Computed values

- Y8PdIn7O24 (P-1): r2SCANh volume of the conventional unit cell 510.0 Å³, number of formula units Z 1
- HfTiC (P4/nmm): DFT (PBEsol) volume of the conventional unit cell 75.68 Å³, number of atoms in the cell 6, volume per atom 12.61 Å³